First-principles data

Within RPBE, the (010) surface of Y7In3O2 (space group Cmmm) is found to have an adsorption energy of intact N2 (RPBE) of -0.45 eV.
the (110) Ni2Pr2Li surface (space group P4/mbm) was studied in RPBE, where its adsorption energy of intact N2 (RPBE) equals -0.85 eV.